Calculations on FeZr₂Sc (Cmcm) with LDA yield a calculated band gap of 0.0 eV.
With HSE06, we obtain for NiK₂Te (Cmcm) a calculated band gap of 0.9 eV.
Experiment gives Ga2O3 (C2/m) a band gap of 4.9 eV (bulk). Calculations on β-Ga2O3 (C2/m) with HSE06 yield a calculated band gap of 4.2 eV.
With PBE, we obtain for RbO (Immm) a calculated band gap of 1.8 eV.
Calculations on WAlO₄ (Immm) with r2SCAN yield a calculated band gap of 1.4 eV.
With HSE06, we obtain for LiGeCl₃ (R3c) a calculated band gap of 3.1 eV.
Measurements on NaI (rock salt, Fm-3m) find a band gap of 5.9 eV (mostly low-temperature values). With r²SCAN+rVV10, we obtain for NaI (F-43m) a calculated band gap of 4.3 eV.
When MgF2 (P42/mnm) is measured, the band gap is 12.0 eV. Calculations on rutile magnesium fluoride (P4₂/mnm) with HSE06@PBE yield a calculated band gap of 9.3 eV.
Calculations on RbBiCo2O6 (C2/m) with HSE06 yield a calculated band gap of 3.2 eV.
With PBE+D3, we obtain for SrBaO₄ (Pmmn) (periodic 2/2 multilayer) a calculated band gap of 2.5 eV.
With HSE06, we obtain for Ta₂BiYO₈ (P2) a calculated band gap of 4.4 eV.
Calculations on Al₂InSb₃ (P3m1) with LDA yield a calculated band gap of 0.8 eV.
With HSE06, we obtain for RbYO2 (P63/mmc) a calculated band gap of 5.4 eV.
With PBE, we obtain for CoRu₂Nb (P4/mmm) a calculated band gap of 0.0 eV.
With PBE, we obtain for sodium yttrium fluoride (NaYF₄) (R-3m) a calculated band gap of 6.7 eV.
As measured, As (Cmce) has a band gap of 0.3 eV (orthorhombic, approximate, electrical gap, conductivity vs temperature). With HSEsol, we obtain for arsenolamprite (arsenic) a calculated band gap of 0.0 eV.